Calculated properties

At the DFT (r2SCAN) level, Cu$_{3}$P$_{2}$Y (No. 12) shows a ħω_p (intraband, unscreened) of 2.48 eV, a lowest unscreened intraband plasma energy over electric-field directions of 2.31 eV, a lowest plasmon excitation energy of 16.80 eV, a solar absorptance at zero transmittance of 54 %, a visible light transmittance of a 10 nm film of 28 % and a width of the energy range where the principal components of Re ε differ in sign of 0.00 eV.

According to r²SCAN+rVV10, Ba$_{6}$S$_{2}$SeTe$_{3}$ (No. 12) has an rms vibrational amplitude of Se in the a direction at 298 K of 0.110 Å, an rms displacement of Se along the b axis at 298 K of 0.111 Å, an rms vibrational amplitude of selenium in the c direction at 298 K of 0.112 Å, an rms vibrational amplitude of S in the a direction at 298 K of 0.114 Å, an rms displacement of S along the b axis at 298 K of 0.114 Å and an rms vibrational amplitude of sulfur in the c direction at 298 K of 0.115 Å.

According to DFT (r2SCAN), D019 Ir$_{3}$W (T = 600 K) has a median free path of the heat carriers of 16 nm, a median group velocity of heat-carrying phonons of 1.7 km/s and a median lifetime of heat-carrying phonons of 9.8 ps.

At the r²SCAN+rVV10 with HSE06 band edges level, tetragonal CuInSe$_{2}$(110) with a tetragonal PrOCl(001) overlayer (remark: 4f levels left out) shows a ΔE$_{v}$ (film relative to the substrate) of -2.58 eV and a ΔE$_{c}$ (film relative to the substrate) of 2.57 eV.

At the DFT (PBEsol) level, LuOPZn (No. 166) (-2.4% [1$\bar{1}$00] uniaxial strain, lateral dimensions fixed) shows a theoretical bandgap of 0.8 eV.

At the HSE06 with spin–orbit coupling level, n-type carriers in Bi$_{2}$O$_{2}$Sr$_{5}$ (No. 123) shows a Seebeck coefficient S at T = 900 K and doping concentration 1e+18 cm⁻³ of -364 μV/K, a Seebeck coefficient S at T = 900 K and doping concentration 1e+19 cm⁻³ of -291 μV/K and a Seebeck coefficient S at T = 900 K and doping concentration 1e+20 cm⁻³ of -123 μV/K.

According to r²SCAN+U, O$_{6}$PuRa$_{2}$Sr (No. 14) has an EFG tensor eigenvalue V$_{zz}$ for Ra of -13.7 ×10²¹ V/m², a radium electric field gradient (EFG) asymmetry parameter of 0.16, an EFG tensor eigenvalue V$_{zz}$ for Sr of 1.27 ×10²¹ V/m², a strontium electric field gradient (EFG) asymmetry parameter of 0.68, a magnitude of e²qQ/h at the Sr site of 9.37 MHz and a highest pure quadrupole resonance frequency of strontium of 1.50 MHz.

At the DFT (r2SCAN) level, FeHfMn (No. 74) shows a magnetization M of 1.1 Bohr magnetons per atom.